DFT results

DFT-r2SCAN run on CrO6TeTl in P-31c, no. 163 finished: unit cell volume = 216.9 Å³, number of formula units Z = 2
PBE+U run on O18Pb2V6Zr in P1, no. 1 finished: unit cell volume (27 atoms) = 333.7 Å³, volume per atom = 12.36 Å³
DFT-PBE run on B6HfZr2 in R-3m, no. 166 finished: cell volume (hexagonal axes, 27 atoms) = 275.1 Å³
OFR2 run on L12 Ir3Ta finished: unit cell volume = 58.88 Å³, number of atoms in the cell = 4, volume per atom = 14.72 Å³
DFT-r2SCAN run on AgPSr in P-6m2, no. 187 finished: conventional cell volume (3 atoms) = 70.83 Å³
DFT-r2SCAN run on Pd2Tl in P63/mmc finished: unit cell volume (Z = 2) = 104.9 Å³, volume per atom = 17.49 Å³
r²SCAN+rVV10 run on BiZr3 in Pm-3n, no. 223 finished: cell volume = 182.0 Å³, number of atoms in the cell = 8, volume per atom = 22.75 Å³
DFT-PBEsol run on K2NaLaF6 in I4/m finished: conventional cell volume = 354.7 Å³, number of atoms in the cell = 20, volume per atom = 17.73 Å³
MACE-MPA-0 (machine-learned potential) run on BiLi2NbSe6 in R-3, no. 148 finished: cell volume (hexagonal axes) = 757.1 Å³, number of formula units Z = 3, volume per atom = 25.24 Å³
MACE-MPA-0 (machine-learned potential) run on C3Ta2W2 in C2/m, no. 12 finished: cell volume V = 166.7 Å³, number of formula units Z = 2
PET-OMat-S (machine-learned potential) run on Sn5Ti3 in Pmmm, no. 47 finished: cell volume (8 atoms) = 172.8 Å³, volume per atom = 21.60 Å³
DFT-r2SCAN run on HfW2ZrSi4 in Pm finished: unit cell volume = 125.4 Å³, number of formula units Z = 1
DFT-r2SCAN run on Ag14FPt8 in P2/m, no. 10 finished: unit cell volume = 374.2 Å³, number of formula units Z = 1, volume per atom = 16.27 Å³
DFT-PBE run on Zn5S3SeTe in Imm2 finished: unit-cell volume = 451.5 Å³, number of formula units Z = 2
DFT-PBEsol run on As2B5InSb4 in P3m1, no. 156 finished: unit cell volume = 221.3 Å³, number of formula units Z = 1
DFT (LDA) run on AgIn2Zn in P4mm, no. 99 finished: unit cell volume = 77.04 Å³, number of atoms in the cell = 4
DFT-r2SCAN run on TaS in P-6m2 finished: unit cell volume = 30.68 Å³, number of atoms in the cell = 2
DFT-PBEsol run on V2O5 in Fdd2 (remark: doubtful) finished: conventional cell volume (56 atoms) = 1173 Å³
DFT-r2SCAN run on AlNO3Sc2 in R3m, no. 160 finished: volume of the unit cell (hexagonal axes) = 223.9 Å³, number of formula units Z = 3
DFT-PBE run on P3SU3 in R3c, no. 161 finished: volume of the conventional unit cell (hexagonal axes, 42 atoms) = 827.0 Å³
DFT-r2SCAN run on Bi2Ge2O7 in Fd-3m, no. 227 finished: unit cell volume = 1049 Å³, number of formula units Z = 8
DFT (LDA) run on MgO2Zn in P3m1, no. 156 finished: volume of the unit cell = 137.6 Å³, number of formula units Z = 3
DFT-PBE run on BaDyLaMgS5 in Cmc21, no. 36 finished: volume of the conventional unit cell (Z = 4) = 888.8 Å³
EAM (force field) run on Co5Ni2Pd in R3m, no. 160 finished: unit cell volume (hexagonal axes, Z = 3) = 280.3 Å³, volume per atom = 11.68 Å³
DFT-PBEsol run on Pt in Fm-3m finished: unit cell volume (4 atoms) = 60.14 Å³
vdW-DF-C09 run on HfMgSc2 in Cmmm, no. 65 finished: unit cell volume = 180.5 Å³, number of formula units Z = 2
vdW-DF-cx run on GaHf3N2 in Immm, no. 71 finished: conventional cell volume (Z = 2) = 170.8 Å³
HSE12+SOC run on ordered Ag2Si0.5Ge0.5Te3 in Cm, no. 8 finished: unit cell volume = 745.3 Å³, number of atoms in the cell = 24
DFT-r2SCAN run on ZnZr4N3 in P63/mmc finished: cell volume (16 atoms) = 226.1 Å³, volume per atom = 14.13 Å³
DFT-PBEsol run on S2SeSr6Te3 in C2, no. 5 finished: conventional cell volume = 763.1 Å³, number of atoms in the cell = 24, volume per atom = 31.80 Å³
r²SCAN+U run on Na4NiO3 in Cc finished: unit cell volume = 461.4 Å³, number of atoms in the cell = 32
rev-vdW-DF2 run on wurtzite GaN in P63mc finished: cell volume (4 atoms) = 46.28 Å³